r2SCAN run on monoclinic HfTi5N5 (C2/m) finished: closest Ti–N contact distance = 2.03 Å, closest Hf–N contact distance = 2.16 Å
r2SCAN run on orthorhombic Cr2RhIr (Pmm2) finished: closest Cr–Ir contact distance = 2.62 Å, closest Cr–Rh contact distance = 2.62 Å